Task: estimate the r²SCAN result for rhombohedral HfV6Sn4 in #166.
Answer: θCW -941 K

Task: estimate the r2SCAN+U result for triclinic SrMo(PO4)2 in #2.
Answer: θCW -25 K

Task: estimate the r2SCAN+rVV10 result for rhombohedral Ag2ReBr6 in #148.
Answer: θCW -155 K

Q: What does r2SCAN+U give for rhombohedral Sr3Ni2O6 in #167?
A: The θCW is -0.78 K.